Simulation summary

| Formula | Symmetry | System | Method | Net magnetic moment [μB/atom] |
|---|---|---|---|---|
| AgMo2(PO4)3 | C2 | - | r²SCAN+U | 0.00 |
| Zr-Mn-Pd compound ZrMn2Pd9 | P4/mmm | uniaxial strain ∥ [100]: +2.4%, transverse dimensions constant | DFT (r2SCAN) | 0.77 |
| Ru-Co-Ag compound RuCo6Ag3 | P3m1 | - | DFT-LDA | 0.86 |
| ScTa2(P2O7)3 | P2_1/c | - | DFT (r2SCAN) | 0.03 |
| NiRhTeO6 | P42nm | - | r²SCAN+U | 0.33 |
| InGaF6 | Pbcn | - | DFT (r2SCAN) | 0.00 |
| CoPtGa2O6 (cobalt platinum gallium oxide) | R-3m | - | r²SCAN+U | 0.00 |
| LaIrPdGe2 (lanthanum iridium palladium germanide) | P4/nmm | - | DFT (r2SCAN) | 0.00 |
| Sc2FeVO6 (scandium iron vanadium oxide) | R3 | -1.6% equibiaxial strain in (0001) | DFT (r2SCAN) | 0.67 |
| Na2FeGeS4 | I-4 | - | DFT (r2SCAN) | 0.50 |
| In5Bi2Te (indium bismuth telluride) | Fmm2 | - | DFT (r2SCAN) | 0.00 |
| KZnAs (potassium zinc arsenide) | P6_3/mmc | - | r²SCAN+rVV10 | 0.00 |